Simulation summary

ZnNi8P2 (P-1, triclinic) was studied in r2SCAN, where its distance between the nearest nickel and phosphorus atoms equals 2.18 Å and its distance between the nearest nickel and zinc atoms equals 2.45 Å.
ZnMgTe2 (Pmn21, orthorhombic) was studied in r2SCAN+rVV10, where its distance between the nearest zinc and tellurium atoms equals 2.64 Å and its distance between the nearest magnesium and tellurium atoms equals 2.76 Å.